r2SCAN, of the electrons alone, at long wavelengths gives VO2(OH) (space group C2) a birefringence magnitude of 0.625 and a refraction index of 2.344.